First-principles data

- ZnNiCr4S8 [F-43m]: r2SCAN meta-GGA 3p orbital population per S atom (occupied states) 4.8, occupied S 3p band centre relative to the VBM -3.40 eV
- CdInGaSe2Te2 [C2]: PET-MAD-S 1.6 (machine-learned potential) ΔH_f -0.6 eV per atom
- KAsF6 [R-3]: HSE06+BSE E_B of the lowest-lying direct exciton 3.618 eV, spectral position of the lowest-energy bright exciton 5.738 eV, refractive index n at 589 nm with electron-hole interaction 1.476
- TaCo3Ga2 [P-3m1]: r2SCAN meta-GGA average Bader charge of Ta 1.14 e, average Bader charge of Co -0.51 e, average Bader charge of Ga 0.20 e
- Gd2NBr3 [P-1]: r2SCAN+rVV10 4p orbital population per Br atom (occupied states) 5.4, occupied Br 4p band centre relative to the VBM -2.38 eV
- largely disordered PbTi electrode on a-ZrO2, with 7 interfacial O atoms per nm²: r2SCAN with HSE06 band edges (remark: a learned potential made the glass; doubtful) Schottky barrier height for holes 3.815 eV
- Ti3BeGe4Sb2 [Cmcm], (010) surface plane: r2SCAN meta-GGA electron work function 5.3 eV
- Hg2NbF6 [P-31m]: r2SCAN+rVV10 average Bader charge of Hg 0.47 e, average Bader charge of Nb 3.16 e, average Bader charge of F -0.68 e
- rock-salt zinc(II) oxide, ε_[111] = -1%, uniaxial: PBEsol+D4 computed minimum vertical band gap 2.384 eV; vs experiment: unstrained ZnO (hexagonal, P63mc): band gap 3.35 eV
- Ca2Pt7CuP3 [I-4m2]: r2SCAN meta-GGA Fermi-level density of states g(E_F) in the presence of SOC 0.35 per eV per atom, atomization energy per atom with SOC 4.99 eV per atom
- Ag3Ga7 [C2/m]: r2SCAN meta-GGA 4d orbital population per Ag atom (occupied states) 9.7, normalized first moment of the occupied Ag 4d projected density of states about E_F -5.36 eV, 4s orbital population per Ga atom (occupied states) 1.2, normalized first moment of the occupied Ga 4s projected density of states about E_F -5.81 eV, 4p orbital population per Ga atom (occupied states) 2.0, normalized first moment of the occupied Ga 4p projected density of states about E_F -4.15 eV
- Mo3Ta2NbC6 [P-3m1]: mBEEF (remark: doubtful: it includes the strain energy of another functional's geometry) ΔH_f -0.2 eV per atom
- Pd2AuGe4 [R-3m]: r2SCAN meta-GGA Fermi-level density of states g(E_F) in the presence of SOC 0.34 per eV per atom
- Ba3MgSb2O9 [P63/mmc]: r2SCAN shifted to the HSE06 gap direct absorption onset at α = 1 μm⁻¹ 5.21 eV, computed excess of the optical onset over the energy gap 0.39 eV, direct absorption onset at α = 10 μm⁻¹ 5.90 eV, direct absorption coefficient at 589 nm 0.00 per μm, photovoltaic efficiency limit of a 0.5 μm film from direct optical transitions 0.0 %
- RbSnF5 [C2/c]: HSE06 hybrid DFT computed band gap 7.2 eV
- Ca2Cu(Te2O4F2)(TeO3)2 [P-1]: r2SCAN shifted to the HSE06 gap long-wavelength refractive index 1.78, electronic part of the relative permittivity (ε_el) 3.18, refractive index at a wavelength of 589 nm 1.81, zero-frequency electronic birefringence Δn(0) 0.112, optical birefringence at 589 nm 0.123, Abbe no. 40